We ran mBEEF on intermetallic Co4PtNi3 (C2/m, monoclinic) (remark: another spin order may be lower) and found that its total magnetic moment is 9.99 μB per formula unit.
We ran DFT (r2SCAN) on the silver gallium tin sulfide Ag2GaSnS4 (I-4, tetragonal) and found that its magnetic moment is 0.89 μB/formula unit.
When the tantalum chromium nitride TaCrN2 (P-6, hexagonal) is calculated with DFT (PBE) (remark: another spin order may be lower), the net magnetic moment is 1.19 μB/formula unit.
When the bismuth titanium niobium oxide BiTiNbO6 (P1, triclinic) is calculated with r²SCAN+rVV10, the magnetic moment per formula unit is 0.00 μB.
When TmCu2In (Fm-3m) is calculated with DFT (r2SCAN) (remark: 4f moments left out), the total spin moment is 0.00 μB per formula unit.
When B3ON2F (P212121) is calculated with r²SCAN+rVV10, the magnetic moment is 0.00 μB/formula unit.
We ran r²SCAN+rVV10 on ErI3 (R-3) (remark: 4f moments left out) and found that its net magnetic moment is 0.00 μB/formula unit.
When intermetallic MnNi3Co (I4mm, tetragonal) is calculated with DFT (r2SCAN) (remark: doubtful: the cells may be in different spin or electronic states, so their differences needn't come from the stated change; another spin order may be lower), the magnetic moment is 7.84 μB/formula unit.
We ran DFT (r2SCAN) on intermetallic TiCo7 (Fm-3m, cubic) and found that its total magnetic moment is 10.54 μB/formula unit.
When intermetallic EuAgSn3 (I4mm, tetragonal) is calculated with HISS (remark: another spin order may be lower), the net moment is 7.06 μB/formula unit.
We ran DFT (r2SCAN) on intermetallic AgZn2Al2 (R-3m, rhombohedral) and found that its net moment per formula unit is 0.00 μB.
We ran DFT (r2SCAN) on Ca3AlAs3 (Pnma) and found that its magnetic moment is 0.00 μB/formula unit.
When the rubidium thulium bromide RbTmBr4 (C2/c, monoclinic) is calculated with r²SCAN+rVV10 (remark: 4f moments left out), the net magnetic moment is 0.00 μB/formula unit.
We ran DFT (r2SCAN) on intermetallic Fe2Pd5 (C2/c, monoclinic) and found that its total spin moment is 8.28 μB per formula unit.
We ran r²SCAN+rVV10 on the palladium tin sulfide Pd3Sn2S2 (R-3m, rhombohedral) and found that its net moment per formula unit is 0.00 μB.
We ran DFT (r2SCAN) on intermetallic Cu13Ga2 (P-1, triclinic) and found that its total magnetic moment is 0.00 μB per formula unit.
When the manganese nickel gallium nitride Mn2NiGaN (P4/mmm, tetragonal) is calculated with vdW-DF-cx (remark: other calculations of this phase find no net moment), the net magnetic moment is 3.16 μB per formula unit.
We ran DFT (r2SCAN) on Ag3Ni3TeO8 (C2/m) (remark: the magnetic order is undecided) and found that its total spin moment is 1.21 μB per formula unit.
When CoAl6 (Cmcm) is calculated with DFT (r2SCAN), the total magnetic moment is 0.00 μB/formula unit.
We ran DFT (r2SCAN) on monoclinic InGaO3 (C2/m) and found that its net moment is 0.00 μB/formula unit.
When the strontium niobium oxide SrNb2O5 (R3m, rhombohedral) is calculated with DFT (r2SCAN) (remark: the magnetic order is undecided), the total spin moment is 0.2 μB/formula unit.
We ran DFT (r2SCAN) on intermetallic MoCu6 (P3, trigonal) and found that its net moment per formula unit is 0.00 μB.
When intermetallic MgGa4Al3 (P4/mmm, tetragonal) is calculated with DFT (r2SCAN), the total magnetic moment is 0.00 μB/formula unit.
When Ge2AsTe (R-3m, rhombohedral) is calculated with r²SCAN+rVV10, the net magnetic moment is 0.00 μB per formula unit.
We ran DFT (r2SCAN) on the iron iridium silicide FeIrSi (Pnma, orthorhombic) and found that its magnetic moment is 2.77 μB/formula unit.
We ran r²SCAN+rVV10 on Li2Ga2Ge2Si8Se2S (P-3m1) and found that its magnetic moment per formula unit is 0.00 μB.
We ran DFT (r2SCAN) on the strontium nickel palladium germanide SrNiPd4Ge3 (Cmcm, orthorhombic) and found that its net magnetic moment is 0.00 μB per formula unit.
When the scandium rhodium hydride ScRhH3 (Cmcm, orthorhombic) is calculated with DFT (PBEsol), the net magnetic moment is 0.00 μB/formula unit.
We ran DFT (r2SCAN) on Y2Bi12GeRuO24 (R-3, rhombohedral) and found that its total magnetic moment is 0.00 μB per formula unit.
We ran DFT (r2SCAN) on the gallium chromium vanadium selenide GaCr3VSe8 (R3m, rhombohedral) and found that its net moment is 10.00 μB per formula unit.
When Ti2Ta3B6 (Cmmm) is calculated with DFT (PBEsol), the net moment is 0.00 μB per formula unit.
We ran DFT (r2SCAN) on the strontium iron oxide SrFe2O4 (Imma, orthorhombic) and found that its total spin moment per formula unit is 0.00 μB.